compound & space group & case & theory & remark & result & observed \\
\hline
PdAu2Zn & P4mm & - & r²SCAN-L & doubtful: it includes the strain energy of another functional's geometry & E_form -0.24 eV atom⁻¹ & - \\
orthorhombic Sr2Pt3 & Immm, #71 & - & r2SCAN & - & real part of the dielectric function at 633 nm -0.87; absorptive part ε2 of the complex permittivity for 633 nm light 10 & - \\
tugarinovite (MoO2) & - & - & PBE+D3 & - & E_form -1.93 eV atom⁻¹ & formation enthalpy -588.7 kJ/mol (298 K) \\
monoclinic MoAs2 & C2/m, #12 & - & r2SCAN & - & calculated band gap Eg 0.00 eV & band gap 0 eV (a metal, no gap) \\
tetragonal TiMoCu & P4/nmm, #129 & - & vdW-DF2 & - & E_form -0.16 eV atom⁻¹ & - \\
rhombohedral ordered Mg0.8Zn0.2Se & R3m, #160 & on the lattice of Mg4ZnS5 & r2SCAN & - & lowest ω_opt(Γ) (< 0 if imaginary) 22.51 1/cm & - \\
Na2SrSnBr6 & R3 & on the lattice of Na2CaSnBr6 & r2SCAN & - & lowest ω_opt(Γ) (< 0 if imaginary) 44.09 1/cm; orientationally averaged electronic relative permittivity εr,∞ 3.436; direction-averaged n(0) 1.854; linear birefringence (e-ray index minus o-ray index) -0.009 & - \\
hexagonal TiTe & P63/mmc, #194 & - & r2SCAN & - & Ti-site μ_spin magnitude (incl. SOC) 1.34 Bohr magnetons & - \\
orthorhombic MnBAsO & Pmc21, #26 & - & r2SCAN & - & B–O nearest-neighbor distance 1.39 Å; B–As nearest-neighbor distance 2.23 Å; Mn–As nearest-neighbor distance 2.46 Å & - \\
monoclinic CaCo2O4 & P21/m, #11 & temperature: 300 & r²SCAN+rVV10 & - & maximum directional lattice thermal conductivity at 300 K from the Boltzmann transport equation with r2SCAN 40.17 W/(m·K); isotopically pure average lattice thermal conductivity at 300 K (r2SCAN, BTE) 31.07 W/(m·K); τ_4ph⁻¹/τ_tot⁻¹ for heat-carrying modes (r2SCAN-BTE, T = 300 K) 2.8 %; phonon mean free path at which the normalized cumulative κL reaches 0.5 (BTE with r2SCAN, T = 300 K) 53.1 nm; r2SCAN-BTE κl ∥ a at 300 K 40.17 W/(m·K); r2SCAN lattice thermal conductivity κL in the b direction at 300 K from the phonon Boltzmann equation 35.15 W/(m·K) & - \\
Na3Tl3PdO8 & R-3m & - & r²SCAN shifted to the HSE06 gap & - & RI (long-wavelength limit) 2.22; optical permittivity ε_opt 4.95; 589 nm refractive index 2.36; birefringence Δn at long wavelengths 0.245; Δn(589 nm) 0.294; direct-transition absorption onset at α = 1 × 10⁴ cm⁻¹ 3.10 eV & - \\
monoclinic Y2AtCl2 & C2/m, #12 & - & r²SCAN+rVV10 & - & average partial charge on yttrium by Bader partitioning 1.16 e; average partial charge on astatine by Bader partitioning -0.65 e; average partial charge on chlorine by Bader partitioning -0.83 e & - \\
monoclinic Zn4TaPN6 & Cm, #8 & on the lattice of Zn4AsPN6 & HSE06 & - & lowest ω_opt(Γ) (< 0 if imaginary) 113.8 1/cm & - \\
tetragonal MnNi3Al4 & P4/mmm, #123 & - & r2SCAN & - & resistivity × MFP, worst axis 15.9 ×10⁻¹⁶ Ω m² & - \\
rhombohedral Sn3(PO4)F3 & R3, #146 & n-type conduction & r²SCAN+SOC & - & Seebeck coefficient at 600 K and a carrier concentration of 1e+18 cm⁻³ -762 μV K⁻¹; Seebeck coefficient at 600 K and a carrier concentration of 1e+19 cm⁻³ -563 μV K⁻¹; Seebeck coefficient at 600 K and a carrier concentration of 1e+20 cm⁻³ -365 μV K⁻¹; Seebeck coefficient at 600 K and a carrier concentration of 1e+21 cm⁻³ -172 μV K⁻¹ & - \\
monoclinic GaPSe2S2 & C2, #5 & - & r²SCAN+rVV10 shifted to the HSE06 gap & - & RI (long-wavelength limit) 2.48; optical permittivity ε_opt 6.16; 589 nm refractive index 2.63; birefringence Δn at long wavelengths 0.094; Δn(589 nm) 0.094; Abbe number (νd) 13 & - \\
cubic Pd7Te & Fm-3m, #225 & - & r2SCAN & - & average Bader volume of Pd 15.4 Å³; average Bader volume of Te 17.9 Å³ & - \\
hexagonal GdAuSn(10-10) slab & P63mc, #186 & AuSn termination above 2 Gd & r2SCAN & - & WF 4.68 eV & - \\
CaNpS3 & Pnma & 237Np Mössbauer spectrum & r2SCAN & - & neptunium isomer shift referenced to NpAl2 -1 mm/s & - \\
triclinic C4H12N10O8 & P-1, #2 & - & r²SCAN+rVV10 & - & effective electron mass at 20° to the b* axis 3.0 m₀; electron m* at 7° relative to the a axis 12 m₀ & - \\
a-O-Ge (33.3 at.% Ge, balance O) & - & B incorporated on the Ge site, mean over sites & r2SCAN & the same calculation in HSE06 failed its lab check; a learned potential made the glass & (0/-1) defect level above the top of the valence band 1.30 eV & - \\
orthorhombic BaSrCu2Cr2As4 & C222, #21 & - & HSE06 & - & net spin moment 0.60 μB per atom & - \\
Au2BiScSe4 & Amm2 & - & PET-OMAD-S (machine-learned potential) & - & atomic volume 26.4 Å3/atom & - \\
cubic perovskite YRh3B & - & - & r2SCAN & - & shear modulus G 93.4 GPa; Young modulus 241 GPa; Poisson's ratio 0.29; ρ 9.32 g/cm3; bulk modulus 194 GPa; universal anisotropy index A^U 0.31 & - \\
Sr2YRuO6 & P21/c & - & HSE06 & - & optical permittivity ε_opt 4.77; index of refraction 2.18; optical birefringence 0.017; sub-gap reflectivity R 0.138; optical polarizability 18.2 Å³ per formula unit & - \\
kyawthuite (BiSbO4) & C2/c, #15 & - & r2SCAN & - & phonon cutoff frequency 782 1/cm; mean phonon frequency 351 1/cm; Debye temperature from the mean lattice vibrational frequency 674 K; width of the largest phonon bandgap 33 1/cm; phonon zero-point energy EZP 65.4 meV per atom; isochoric specific heat capacity (298 K) 0.291 J/(g K) & - \\
monoclinic MnV3O9 & C2/c, #15 & - & r²SCAN+U & - & bulk elastic modulus 41 GPa & - \\
CoSF & P2/m & - & r2SCAN & - & average Bader volume of Co 9.8 Å³; average Bader volume of S 18.2 Å³; average Bader volume of F 12.2 Å³ & - \\
δ-ZnAu2(CN)4 & - & - & r2SCAN & - & electron occupation of the 3d subshell per zinc atom 9.9; zinc 3d band centre (filled states only, valence band top at zero) -5.35 eV; electron occupation of the 5d subshell per gold atom 9.5; gold 5d band centre (filled states only, valence band top at zero) -2.53 eV; electron occupation of the 2p subshell per carbon atom 2.5; carbon 2p band centre (filled states only, valence band top at zero) -3.94 eV & - \\
tetragonal CsAgCl3 & I4/mmm, #139 & - & r²SCAN+rVV10 & - & T_lum (film thickness 10 nm) 87 %; width of the photon-energy range with hyperbolic dispersion 0.00 eV; average interband ε₂ between 800 and 2500 nm 11 & - \\
monoclinic ZrTa3C2 & C2/m, #12 & - & SCAN & doubtful: it includes the strain energy of another functional's geometry & E_form -0.60 eV atom⁻¹ & - \\
hexagonal Ni6CuGe & P-6m2, #187 & Fe incorporated on the Ni sublattice (site 1 of 2), 1 in 18 & SevenNet-l3i5 (machine-learned potential) & - & energy of substitution 0.24 eV & - \\